Computed values

[PBEsol] HfNbAlC (space group P-3m1): cell volume V = 122.5 Å³, number of atoms in the cell = 8
[r2SCAN+U] Ga-1212 (Sr2PrCu2GaO7): cell volume V (52 atoms) = 698.9 Å³, volume per atom = 13.44 Å³